We ran r2SCAN+rVV10 with HSE06 band edges on the cubic SrS(100)/tetragonal FeGa₃(001) interface and found that its VBO (SrS relative to FeGa₃) is -2.13 eV and its CBO (SrS relative to FeGa₃) is 0.361 eV.
We ran r2SCAN shifted to the HSE06 gap on Mg₃ZrTi₂N₆ in C2/m, #12 and found that its long-wavelength refractive index is 2.89, its electronic contribution to the dielectric constant is 8.32, its index of refraction at 589 nm is 3.22, its birefringence Δn at long wavelengths is 0.333, its birefringence at a wavelength of 589 nm is 0.466 and its direct absorption edge (α = 1 μm⁻¹) is 2.74 eV.
When EuPd₃S₄ in Pm3̄n, #223 is calculated with r²SCAN, the unscreened Drude ħω_p is 2.11 eV, the lowest bulk plasmon energy is 19.14 eV, the solar energy absorption of an opaque layer is 60 %, the VLT (10 nm film) is 32 % and the avg. Im ε_inter for λ from 800 to 2500 nm is 8.8.
When BiSc₃N₂ in P6₃/mmc, #194 is calculated with r²SCAN, the CIE L* is 77, the redness (a*) is -2, the CIELAB yellow-blue coordinate b* is 18 and the CIE 1976 a,b chroma is 18.
We ran r2SCAN+rVV10 on C8H8INO4S in P-1 and found that its V_zz(N) is -11.4 ×10²¹ V/m², its asymmetry parameter η of the N EFG tensor is 0.32, its magnitude of e²qQ/h at the N site is 5.63 MHz, its highest-frequency N NQR line is 4.68 MHz, its V_zz(S) is 3.70 ×10²¹ V/m² and its asymmetry parameter η of the S EFG tensor is 0.18.
We ran PET-OMAD-S (machine-learned potential) on NaBiS2 in R3m (R3m order with 55% unlike pairs) and found that its ΔH_f is -0.72 eV per atom.
We ran PBE0 on C on N's site next to a vacancy of Al in wurtzite AlN in P63mc (remark: C_N–v_Al(+4) can rearrange into a lower defect; C_N–v_Al(+4) may not be converged; C_N–v_Al(+3) can rearrange into a lower defect; C_N–v_Al(+3) may not be converged; C_N–v_Al can rearrange into a lower defect) and found that its transition level ε(+4/+3) measured from the VBM is 1.23 eV.
When the (110) facet of eta-Ti₃NiAl₂N (terminated by half a layer of Al over Ti₂NiAl₂N) is calculated with r²SCAN, the E_vac − E_F is 3.95 eV.
When Mg4ZnHgAs4 in P3m1 (1 + 1 superlattice) is calculated with HSE06, the calculated band gap E_g is 0.63 eV.
As measured, IF7 (Aea2) has a density of 3.62 g/cm³ (I, orthorhombic, 128 K). When IF7 in Aea2 is calculated with r2SCAN+rVV10, the energy above the ground-state hull is 0.0 meV per atom, the atomisation energy per atom is 2.43 eV per atom, the crystallographic density D_x is 3.92 g/cm^3 and the formation energy with SOC is -1.460 eV per atom.
When HfCu₄Al₈ in I4/mmm, #139 is calculated with r²SCAN, the elastic tensor component C11 is 210 GPa, the elastic tensor component C12 is 94.1 GPa, the elastic tensor component C13 is 73.5 GPa, the elastic tensor component C33 is 232 GPa, the elastic tensor component C44 is 59.3 GPa and the elastic tensor component C66 is 88.0 GPa.
When InNbO₃ in P2₁/c, #14 is calculated with r2SCAN+rVV10, the shear elastic modulus is 42 GPa and the tensile modulus is 104 GPa.
When HgGaAlS₃Se in P1, #1 is calculated with SevenNet-l3i5 (machine-learned potential), the lowest Γ-point phonon frequency excluding acoustic modes (imaginary reported as negative) is 49.26 cm⁻¹.
When LaAgSi in P6₃mc, #186 is calculated with r²SCAN, the La 5d partial density of states at the Fermi level per eV per La atom is 0.28, the La 4f partial density of states at the Fermi level per eV per La atom is 0.019, the Ag 4d partial density of states at the Fermi level per eV per Ag atom is 0.031 and the Si 3p partial density of states at the Fermi level per eV per Si atom is 0.070.
We ran r2SCAN+U on Mn₃Fe₂Nb(PO₄)₆ in P1, #1 and found that its energy above the ground-state hull is 65 meV per atom and its crystallographic density D_x is 3.48 g/cm^3.
When CaGa₂B₂O₇ in R32, #155 (pressurized to 2 GPa) is calculated with HISS, the calculated band gap E_g is 6.90 eV.
When Sr₂CaGaN₃ in P4/mmm, #123 (applied [110]–[001] shear of +3.6%) is calculated with PBEsol, the calculated band gap E_g is 0.00 eV.
When CePtGa3 in I4mm is calculated with r²SCAN, the Ce 5d partial density of states at the Fermi level per eV per Ce atom is 0.65, the Ce 4f partial density of states at the Fermi level per eV per Ce atom is 1.19, the Pt 5d partial density of states at the Fermi level per eV per Pt atom is 0.21, the Ga 4s partial density of states at the Fermi level per eV per Ga atom is 0.037 and the Ga 4p partial density of states at the Fermi level per eV per Ga atom is 0.29.
When CrNi₉In₂ in P4/mmm, #123 is calculated with r²SCAN, the ρλ along the worst axis is 27.5 ×10⁻¹⁶ Ω m² and the spin polarization of the current is -28 %.
When C5H3ClCuNS in P21/c is calculated with r2SCAN+rVV10, the energy above the ground-state hull is 314 meV per atom, the atomisation energy per atom is 4.93 eV per atom and the crystallographic density D_x is 2.44 g/cm^3.
We ran r²SCAN on Eu₂Cu₆P₅ in I4/mmm, #139 and found that its distance between nearest phosphorus atoms is 2.30 angstrom, its NN Cu–P separation is 2.38 angstrom and its NN Eu–P separation is 3.04 angstrom.
We ran r²SCAN on Cs2Mg5Sn3 in I4/mmm and found that its density of states at the Fermi energy is 0.29 per eV per atom.
When tetragonal dimanganese boride in I4/mcm, #140 is calculated with r²SCAN, the CIE L* is 80, the redness (a*) is -1, the CIELAB yellow-blue coordinate b* is 3 and the CIE 1976 a,b chroma is 3.
When double perovskite Ca₂CoReO₆ is calculated with r2SCAN+U, the vibrational Helmholtz energy A_vib at 50 K is 61 meV per atom, the vibrational Helmholtz energy A_vib at 100 K is 60 meV per atom, the vibrational Helmholtz energy A_vib at 200 K is 51 meV per atom, the vibrational Helmholtz energy A_vib at 298 K is 34 meV per atom, the vibrational Helmholtz energy A_vib at 600 K is -56 meV per atom and the vibrational Helmholtz energy A_vib at 1000 K is -231 meV per atom.